First-principles data

According to PBEsol+DMFT, YNi2Ge2 in I4/mmm has a Sommerfeld constant of 8.945 mJ/(mol K²).